crystal	space group	method	result
ordered Ba0.5Sr0.5MoO4	No. 82	DFT (LDA)	unit cell volume (24 atoms) 354.1 Å³
Na3LiCl4	No. 221	DFT-PBEsol	cell volume 166.6 Å³; number of formula units Z 1; volume per atom 20.82 Å³
WMoCo6	No. 187	PET-OMat-S (machine-learned potential)	unit cell volume 91.83 Å³; number of formula units Z 1
PtNi	No. 166	r2SCAN+rVV10	conventional cell volume (hexagonal axes, 6 atoms) 79.31 Å³; volume per atom 13.22 Å³
Ti2Ru3RhAl2	P4/mmm	DFT-HSE06	unit cell volume (Z = 1) 109.6 Å³; volume per atom 13.70 Å³
ScHf5O11(OH)	P21/c	DFT-r2SCAN	conventional cell volume (Z = 4) 836.8 Å³
Ti3InO	Pm-3m	r2SCAN+D3(BJ)	unit-cell volume (Z = 1) 72.86 Å³
Ba3LaRuZnO8	Amm2	SevenNet-0 (machine-learned potential)	unit cell volume 443.8 Å³; number of formula units Z 2
MnAl7W8O32	Cm	r2SCAN+U	volume of the conventional unit cell 961.9 Å³; number of formula units Z 2
CuPt-type InGaP2	-	DFT-PBEsol	volume of the conventional unit cell (hexagonal axes) 272.5 Å³; number of formula units Z 3; volume per atom 22.71 Å³
La2PdZnO6	No. 148	DFT-r2SCAN	cell volume (hexagonal axes) 370.8 Å³; number of atoms in the cell 30; volume per atom 12.36 Å³
Mn3RhN antiperovskite	-	DFT-r2SCAN	cell volume V 60.55 Å³; number of formula units Z 1
Ba2InAsO	P21/m	r2SCAN+rVV10	unit cell volume (Z = 2) 286.3 Å³
Ga2NP	No. 31	DFT-r2SCAN	volume of the unit cell 123.0 Å³; number of atoms in the cell 8
ordered Mg0.5Zn0.5S	No. 122	PET-OMat-S (machine-learned potential)	unit cell volume 346.2 Å³; number of atoms in the cell 16
Y2HfSiO7	No. 8	DFT-PBEsol	cell volume V 315.9 Å³; number of atoms in the cell 22
InGa2Se4	No. 44	r2SCAN+rVV10	conventional cell volume (28 atoms) 744.8 Å³
MgCu2GeSe4	No. 121	DFT-HSE06	unit cell volume (16 atoms) 365.3 Å³
ordered MgS0.25Te0.75	No. 8	r2SCAN+SOC	unit cell volume 490.3 Å³; number of atoms in the cell 16
Cu2HgSnTe4	No. 121	PET-MAD-S 1.6+D3(BJ) (machine-learned potential)	conventional cell volume 477.4 Å³; number of atoms in the cell 16
hexagonal diamond Sn	P63/mmc	DFT-PBEsol	conventional cell volume (4 atoms) 139.4 Å³; volume per atom 34.84 Å³
La2Si2O7	No. 11	DFT-r2SCAN	unit cell volume 325.9 Å³; number of atoms in the cell 22
skippenite (Bi2Se2Te)	No. 166	PET-OMat-S+D3(BJ) (machine-learned potential)	unit-cell volume (hexagonal axes, Z = 3) 452.1 Å³
Mg3In4	No. 139	r2SCAN+rVV10	cell volume V (Z = 2) 320.0 Å³
Cs4Pb8Sn	No. 107	r2SCAN+rVV10	cell volume (Z = 2) 1170 Å³
pyrope garnet Mg3Al2Si3O12	-	DFT-HSE06	unit-cell volume 1499 Å³; number of formula units Z 8; volume per atom 9.370 Å³
SbBr3	No. 12	DFT (LDA)	volume of the conventional unit cell (16 atoms) 496.9 Å³; volume per atom 31.05 Å³
RhNiAl2	No. 12	PW91	cell volume V (8 atoms) 108.5 Å³; volume per atom 13.56 Å³
ScRhGa5	No. 123	DFT-PBEsol	unit-cell volume (Z = 1) 115.8 Å³
GeAs	No. 55	DFT-HSE06	cell volume 647.8 Å³; number of atoms in the cell 24
TiAgIn2	No. 156	DFT-r2SCAN	unit cell volume (4 atoms) 83.23 Å³
Gd2OS2	No. 62	DFT-r2SCAN	unit cell volume 412.6 Å³; number of formula units Z 4